Conduction electrons in SrZnSi (space group No. 194) was studied in r2SCAN + SOC (remark: The undoped crystal's own electrons and holes change the coefficient by 10 μV/K or more up to 10²¹ per cm³ at 300 K, up to 10²¹ at 600 K and up to 10²¹ at 900 K, and the second set's often at heavier doping and lower temperature too. Those values hang on the overlap, and on giving electrons and holes the same relaxation time. r2SCAN can close a real gap. HSE06 gives these bands no gap), where its Seebeck coefficient at 900 K (doping 1e+20 per cm³) equals -12 μV/K and its Seebeck coefficient at 900 K (doping 1e+21 per cm³) equals -33 μV/K.
Holes in YScF6 (space group Fm-3m) was studied in r2SCAN + SOC, where its Seebeck coefficient at 900 K (doping 1e+18 per cm³) equals 908 μV/K, its Seebeck coefficient at 900 K (doping 1e+19 per cm³) equals 710 μV/K, its Seebeck coefficient at 900 K (doping 1e+20 per cm³) equals 511 μV/K and its Seebeck coefficient at 900 K (doping 1e+21 per cm³) equals 312 μV/K.
Within r2SCAN + SOC, holes in CuP10 (space group P-1) (remark: The undoped crystal's own electrons and holes change the coefficient by 10 μV/K or more up to 10¹⁸ per cm³ at 900 K, and the second set's often at heavier doping and lower temperature too. Those values hang on the gap, and on giving electrons and holes the same relaxation time. r2SCAN usually makes a gap too narrow. HSE06 gives these bands a gap of 1.67 eV) is found to have a Seebeck coefficient at 900 K (doping 1e+18 per cm³) of 535 μV/K, a Seebeck coefficient at 900 K (doping 1e+19 per cm³) of 488 μV/K, a Seebeck coefficient at 900 K (doping 1e+20 per cm³) of 290 μV/K and a Seebeck coefficient at 900 K (doping 1e+21 per cm³) of 85 μV/K.
Within HSE06 + SOC, conduction electrons in chalcopyrite MgSnSb2 is found to have a Seebeck coefficient at 900 K (doping 1e+18 per cm³) of -566 μV/K, a Seebeck coefficient at 900 K (doping 1e+19 per cm³) of -395 μV/K, a Seebeck coefficient at 900 K (doping 1e+20 per cm³) of -236 μV/K and a Seebeck coefficient at 900 K (doping 1e+21 per cm³) of -103 μV/K.
Conduction electrons in Ba3ZnON2 (space group No. 123) was studied in HSE06 + SOC, where its Seebeck coefficient at 900 K (doping 1e+18 per cm³) equals -633 μV/K, its Seebeck coefficient at 900 K (doping 1e+19 per cm³) equals -443 μV/K, its Seebeck coefficient at 900 K (doping 1e+20 per cm³) equals -250 μV/K and its Seebeck coefficient at 900 K (doping 1e+21 per cm³) equals -95 μV/K.
Electrons in Li2Sn(OH)6·2H2O (space group P21/c) was studied in r2SCAN + SOC, where its Seebeck coefficient at 900 K (doping 1e+18 per cm³) equals -554 μV/K, its Seebeck coefficient at 900 K (doping 1e+19 per cm³) equals -357 μV/K and its Seebeck coefficient at 900 K (doping 1e+20 per cm³) equals -173 μV/K.
Mobile holes (h⁺) in glaserite-type K3LuV2O8 was studied in HSE06 + SOC, where its Seebeck coefficient at 900 K (doping 1e+18 per cm³) equals 846 μV/K, its Seebeck coefficient at 900 K (doping 1e+19 per cm³) equals 648 μV/K, its Seebeck coefficient at 900 K (doping 1e+20 per cm³) equals 450 μV/K and its Seebeck coefficient at 900 K (doping 1e+21 per cm³) equals 251 μV/K.
Within HSE06 + SOC, mobile holes (h⁺) in Hg3Te2Br2 (space group No. 199) is found to have a Seebeck coefficient at 900 K (doping 1e+18 per cm³) of 822 μV/K, a Seebeck coefficient at 900 K (doping 1e+19 per cm³) of 624 μV/K, a Seebeck coefficient at 900 K (doping 1e+20 per cm³) of 425 μV/K and a Seebeck coefficient at 900 K (doping 1e+21 per cm³) of 226 μV/K.
Electrons in orthorhombic MgSiN2 (space group Pna21) was studied in HSE06 + SOC, where its Seebeck coefficient at 900 K (doping 1e+18 per cm³) equals -508 μV/K, its Seebeck coefficient at 900 K (doping 1e+19 per cm³) equals -312 μV/K and its Seebeck coefficient at 900 K (doping 1e+20 per cm³) equals -135 μV/K.
Within HSE06 + SOC, mobile holes (h⁺) in ordered Mg0.5Zn0.5S (space group No. 8) is found to have a Seebeck coefficient at 900 K (doping 1e+18 per cm³) of 774 μV/K, a Seebeck coefficient at 900 K (doping 1e+19 per cm³) of 576 μV/K, a Seebeck coefficient at 900 K (doping 1e+20 per cm³) of 378 μV/K and a Seebeck coefficient at 900 K (doping 1e+21 per cm³) of 189 μV/K.
Mobile holes (h⁺) in spinel MgSc2S4 was studied in HSE06 + SOC, where its Seebeck coefficient at 900 K (doping 1e+18 per cm³) equals 738 μV/K, its Seebeck coefficient at 900 K (doping 1e+19 per cm³) equals 539 μV/K, its Seebeck coefficient at 900 K (doping 1e+20 per cm³) equals 344 μV/K and its Seebeck coefficient at 900 K (doping 1e+21 per cm³) equals 163 μV/K.
Electrons in Sn5O6 (space group P21/c) was studied in r2SCAN + SOC, where its Seebeck coefficient at 900 K (doping 1e+18 per cm³) equals -659 μV/K, its Seebeck coefficient at 900 K (doping 1e+19 per cm³) equals -461 μV/K, its Seebeck coefficient at 900 K (doping 1e+20 per cm³) equals -267 μV/K and its Seebeck coefficient at 900 K (doping 1e+21 per cm³) equals -100 μV/K.
Within HSE06 + SOC, conduction electrons in GaS (space group No. 166) is found to have a Seebeck coefficient at 900 K (doping 1e+18 per cm³) of -684 μV/K, a Seebeck coefficient at 900 K (doping 1e+19 per cm³) of -486 μV/K, a Seebeck coefficient at 900 K (doping 1e+20 per cm³) of -291 μV/K and a Seebeck coefficient at 900 K (doping 1e+21 per cm³) of -125 μV/K.
Conduction electrons in fibrous red P (space group No. 2) was studied in HSE06 + SOC, where its Seebeck coefficient at 900 K (doping 1e+18 per cm³) equals -728 μV/K, its Seebeck coefficient at 900 K (doping 1e+19 per cm³) equals -529 μV/K, its Seebeck coefficient at 900 K (doping 1e+20 per cm³) equals -331 μV/K and its Seebeck coefficient at 900 K (doping 1e+21 per cm³) equals -137 μV/K.
Within HSE06 + SOC, mobile holes (h⁺) in UO2(OH)2 (space group No. 64) is found to have a Seebeck coefficient at 900 K (doping 1e+18 per cm³) of 749 μV/K, a Seebeck coefficient at 900 K (doping 1e+19 per cm³) of 551 μV/K, a Seebeck coefficient at 900 K (doping 1e+20 per cm³) of 356 μV/K and a Seebeck coefficient at 900 K (doping 1e+21 per cm³) of 181 μV/K.
Within HSE06 + SOC, electrons in AgC6F5 (space group Cmcm) is found to have a Seebeck coefficient at 900 K (doping 1e+18 per cm³) of -782 μV/K, a Seebeck coefficient at 900 K (doping 1e+19 per cm³) of -584 μV/K, a Seebeck coefficient at 900 K (doping 1e+20 per cm³) of -385 μV/K and a Seebeck coefficient at 900 K (doping 1e+21 per cm³) of -185 μV/K.
Within HSE06 + SOC, electrons in Sr2Pt3O8 (space group C2/m) is found to have a Seebeck coefficient at 900 K (doping 1e+18 per cm³) of -768 μV/K, a Seebeck coefficient at 900 K (doping 1e+19 per cm³) of -569 μV/K, a Seebeck coefficient at 900 K (doping 1e+20 per cm³) of -371 μV/K and a Seebeck coefficient at 900 K (doping 1e+21 per cm³) of -172 μV/K.
Within r2SCAN + SOC, mobile holes (h⁺) in delta-Mg(BH4)2 is found to have a Seebeck coefficient at 900 K (doping 1e+18 per cm³) of 856 μV/K, a Seebeck coefficient at 900 K (doping 1e+19 per cm³) of 658 μV/K, a Seebeck coefficient at 900 K (doping 1e+20 per cm³) of 459 μV/K and a Seebeck coefficient at 900 K (doping 1e+21 per cm³) of 260 μV/K.
Within r2SCAN + SOC, electrons in ZrSe3 (space group Cmcm) (remark: The undoped crystal's own electrons and holes change the coefficient by 10 μV/K or more up to 10¹⁸ per cm³ at 600 K and up to 10¹⁹ at 900 K, and the second set's often at heavier doping and lower temperature too. Those values hang on the gap, and on giving electrons and holes the same relaxation time. r2SCAN usually makes a gap too narrow) is found to have a Seebeck coefficient at 900 K (doping 1e+18 per cm³) of -238 μV/K, a Seebeck coefficient at 900 K (doping 1e+19 per cm³) of -339 μV/K, a Seebeck coefficient at 900 K (doping 1e+20 per cm³) of -291 μV/K and a Seebeck coefficient at 900 K (doping 1e+21 per cm³) of -123 μV/K.
Within HSE06 + SOC, mobile holes (h⁺) in MoZn7 (space group No. 225) is found to have a Seebeck coefficient at 900 K (doping 1e+18 per cm³) of 4 μV/K, a Seebeck coefficient at 900 K (doping 1e+19 per cm³) of 4 μV/K, a Seebeck coefficient at 900 K (doping 1e+20 per cm³) of 4 μV/K and a Seebeck coefficient at 900 K (doping 1e+21 per cm³) of 4 μV/K.
Mobile holes (h⁺) in ordered Sn0.25Ge0.25Si0.5 (space group No. 122) was studied in HSE06 + SOC, where its Seebeck coefficient at 900 K (doping 1e+18 per cm³) equals 560 μV/K, its Seebeck coefficient at 900 K (doping 1e+19 per cm³) equals 404 μV/K, its Seebeck coefficient at 900 K (doping 1e+20 per cm³) equals 221 μV/K and its Seebeck coefficient at 900 K (doping 1e+21 per cm³) equals 89 μV/K.
Within r2SCAN + SOC, conduction electrons in ordered HgSe0.5S0.5 (space group No. 122) (remark: The undoped crystal's own electrons and holes change the coefficient by 10 μV/K or more up to 10¹⁸ per cm³ at 300 K, up to 10¹⁹ at 600 K and up to 10¹⁹ at 900 K, and the second set's often at heavier doping and lower temperature too. Those values hang on the gap, and on giving electrons and holes the same relaxation time. r2SCAN can close a real gap. HSE06 gives these bands a gap of 0.01 eV) is found to have a Seebeck coefficient at 900 K (doping 1e+18 per cm³) of -34 μV/K and a Seebeck coefficient at 900 K (doping 1e+19 per cm³) of -54 μV/K.
Holes in SnHPO3 (space group Cc) was studied in r2SCAN + SOC, where its Seebeck coefficient at 900 K (doping 1e+18 per cm³) equals 711 μV/K, its Seebeck coefficient at 900 K (doping 1e+19 per cm³) equals 512 μV/K, its Seebeck coefficient at 900 K (doping 1e+20 per cm³) equals 316 μV/K and its Seebeck coefficient at 900 K (doping 1e+21 per cm³) equals 133 μV/K.
Mobile holes (h⁺) in BaSrTa2O7 (space group No. 71) was studied in HSE06 + SOC, where its Seebeck coefficient at 900 K (doping 1e+18 per cm³) equals 767 μV/K, its Seebeck coefficient at 900 K (doping 1e+19 per cm³) equals 568 μV/K, its Seebeck coefficient at 900 K (doping 1e+20 per cm³) equals 371 μV/K and its Seebeck coefficient at 900 K (doping 1e+21 per cm³) equals 180 μV/K.
Conduction electrons in BN (space group No. 42) was studied in HSE06 + SOC, where its Seebeck coefficient at 900 K (doping 1e+18 per cm³) equals -592 μV/K, its Seebeck coefficient at 900 K (doping 1e+19 per cm³) equals -395 μV/K, its Seebeck coefficient at 900 K (doping 1e+20 per cm³) equals -206 μV/K and its Seebeck coefficient at 900 K (doping 1e+21 per cm³) equals -70 μV/K.
Conduction electrons in C6H2KN3O7 (space group No. 11) was studied in r2SCAN + SOC (remark: The electrons are so heavy that they may hop rather than move in bands, which the calculation assumes), where its Seebeck coefficient at 900 K (doping 1e+18 per cm³) equals -807 μV/K, its Seebeck coefficient at 900 K (doping 1e+19 per cm³) equals -608 μV/K, its Seebeck coefficient at 900 K (doping 1e+20 per cm³) equals -410 μV/K and its Seebeck coefficient at 900 K (doping 1e+21 per cm³) equals -208 μV/K.
Mobile holes (h⁺) in Mg5CdS6 (space group No. 12) was studied in HSE06 + SOC, where its Seebeck coefficient at 900 K (doping 1e+18 per cm³) equals 733 μV/K, its Seebeck coefficient at 900 K (doping 1e+19 per cm³) equals 535 μV/K, its Seebeck coefficient at 900 K (doping 1e+20 per cm³) equals 344 μV/K and its Seebeck coefficient at 900 K (doping 1e+21 per cm³) equals 183 μV/K.
Within r2SCAN + SOC, holes in GeAs2Se4 (space group R-3m) (remark: The undoped crystal's own electrons and holes change the coefficient by 10 μV/K or more up to 10¹⁸ per cm³ at 600 K and up to 10¹⁹ at 900 K, and the second set's often at heavier doping and lower temperature too. Those values, of which some even have their sign reversed, hang on the gap, and on giving electrons and holes the same relaxation time. r2SCAN usually makes a gap too narrow. HSE06 gives these bands a gap of 0.75 eV) is found to have a Seebeck coefficient at 900 K (doping 1e+19 per cm³) of 294 μV/K, a Seebeck coefficient at 900 K (doping 1e+20 per cm³) of 327 μV/K and a Seebeck coefficient at 900 K (doping 1e+21 per cm³) of 146 μV/K.
Within r2SCAN + SOC, mobile holes (h⁺) in ordered In0.5Ga1.5O3 (space group No. 8) is found to have a Seebeck coefficient at 900 K (doping 1e+18 per cm³) of 816 μV/K, a Seebeck coefficient at 900 K (doping 1e+19 per cm³) of 617 μV/K, a Seebeck coefficient at 900 K (doping 1e+20 per cm³) of 419 μV/K and a Seebeck coefficient at 900 K (doping 1e+21 per cm³) of 224 μV/K.
Within r2SCAN + SOC, electrons in CsLaCdTe3 (space group Cmcm) is found to have a Seebeck coefficient at 900 K (doping 1e+18 per cm³) of -659 μV/K, a Seebeck coefficient at 900 K (doping 1e+19 per cm³) of -461 μV/K, a Seebeck coefficient at 900 K (doping 1e+20 per cm³) of -267 μV/K and a Seebeck coefficient at 900 K (doping 1e+21 per cm³) of -108 μV/K.
Within r2SCAN + SOC, mobile holes (h⁺) in Sr7Zr(BO3)6 (space group No. 148) (remark: The holes are so heavy that they may hop rather than move in bands, which the calculation assumes) is found to have a Seebeck coefficient at 900 K (doping 1e+18 per cm³) of 847 μV/K, a Seebeck coefficient at 900 K (doping 1e+19 per cm³) of 649 μV/K, a Seebeck coefficient at 900 K (doping 1e+20 per cm³) of 451 μV/K and a Seebeck coefficient at 900 K (doping 1e+21 per cm³) of 252 μV/K.
Within HSE06 + SOC, electrons in 2H-YCuO2 (space group P63/mmc) is found to have a Seebeck coefficient at 900 K (doping 1e+18 per cm³) of -718 μV/K, a Seebeck coefficient at 900 K (doping 1e+19 per cm³) of -520 μV/K, a Seebeck coefficient at 900 K (doping 1e+20 per cm³) of -324 μV/K and a Seebeck coefficient at 900 K (doping 1e+21 per cm³) of -148 μV/K.